{"compound": "Zn2SiO4 phase III(210)", "system": "top layer O, then Zn and O", "method": "r2SCAN", "out-of-plane displacement of outer oxygen atoms (positive away from the slab centre) [Å]": 0.01}
{"compound": "TiNb3Se6", "space_group": "P6322", "method": "HSE06", "calculated bandgap [eV]": 0.19}
{"compound": "Zr2Bi", "space_group": "#63", "method": "r2SCAN", "N_4d(EF) of Zr in states/(eV·Zr atom)": 0.90, "N_6s(EF) of Bi in states/(eV·Bi atom)": 0.023, "N_6p(EF) of Bi in states/(eV·Bi atom)": 0.11}
{"compound": "BaPr2In2O7", "space_group": "#136", "method": "r2SCAN", "average Bader volume per Ba atom [Å^3]": 23.6, "average Bader volume per Pr atom [Å^3]": 17.7, "average Bader volume per In atom [Å^3]": 11.2, "average Bader volume per O atom [Å^3]": 14.3}
{"compound": "CuNbS3", "space_group": "#62", "system": "Nb-on-Cu antisite defect, under the most favorable growth conditions for the defect", "method": "r2SCAN with HSE06 band edges", "remark": "further charges may be stable", "formation energy E_f of the defect with charge +3 for a Fermi level at the top of the valence band [eV]": -0.32, "formation energy E_f of the defect with charge +2 for a Fermi level at the top of the valence band [eV]": 0.35, "formation energy E_f of the defect with charge +1 for a Fermi level at the top of the valence band [eV]": 0.91, "formation energy E_f of the defect with charge 0 for a Fermi level at the top of the valence band [eV]": 1.71}
{"compound": "CuSnP2", "space_group": "#122", "method": "r2SCAN", "V/N [A^3/atom]": 21.1}
{"compound": "CdInGaSe2Te2", "space_group": "#5", "method": "r2SCAN+D3(BJ)", "εs": 10.7}
{"compound": "K3Ce3CdS8", "space_group": "#12", "method": "r2SCAN+rVV10", "calculated full band gap of the gapped spin channel [eV]": 1.48}
{"compound": "AlB2-type YSi2 (10-11)/CaMg2As2 (0001) stack, coincidence cell 2", "method": "r2SCAN+rVV10 with HSE06 band edges", "remark": "this method failed a lab check: a barrier's change between two metals on one substrate", "barrier height ΦBn [eV]": 1.18, "barrier height ΦBp [eV]": 0.664}
{"compound": "MgAu (110) deposited on Y2Ge2O7 (101)", "method": "r2SCAN+rVV10", "remark": "this method failed a lab check: work of separation", "work of separation per unit area [J/m2]": 1.52}
{"compound": "BaAgC8", "space_group": "#183", "method": "r2SCAN+rVV10", "ρ [g/cm^3]": 3.71, "formation energy ΔEcp relative to the most competing phases [meV/atom]": 55, "cohesive energy [eV/atom]": 6.76, "DOS at the Fermi level [per eV per atom]": 0.24}
{"compound": "NbSeBr3", "space_group": "P2/c", "system": "holes", "method": "HSE06 + SOC", "Seebeck coefficient (1e+18 cm⁻³ doping, 300 K) [μV K⁻¹]": 586, "Seebeck coefficient (1e+19 cm⁻³ doping, 300 K) [μV K⁻¹]": 389, "Seebeck coefficient (1e+20 cm⁻³ doping, 300 K) [μV K⁻¹]": 199, "Seebeck coefficient (1e+21 cm⁻³ doping, 300 K) [μV K⁻¹]": 57}
{"compound": "CsTm(SeO3)Cl2", "space_group": "#14", "method": "r2SCAN", "dNN(Se–O) [Å]": 1.67, "dNN(Tm–O) [Å]": 2.24, "dNN(Tm–Cl) [Å]": 2.60, "dNN(Cs–O) [Å]": 3.22}
{"compound": "Rh2Cu3", "space_group": "#139", "system": "under 4 GPa", "method": "PBEsol", "frequency of the lowest Γ-point optical mode (negative values denote imaginary frequencies) [1/cm]": 101.1}
{"compound": "Ru2Al3", "space_group": "#139", "system": "uniaxial ε_[100] = +2%, ε⊥ = 0", "method": "PET-OMat-S (machine-learned potential)", "frequency of the lowest Γ-point optical mode (negative values denote imaginary frequencies) [1/cm]": 136.1}
{"compound": "Cs3AuO", "space_group": "#194", "method": "r2SCAN+rVV10 and r2SCAN", "frequency of the most intense IR-active phonon [1/cm]": 263, "IR intensity of the most intense mode [km/mol]": 887, "total infrared intensity [km/mol]": 1583, "maximum polar-mode LO frequency ωLO [1/cm]": 314}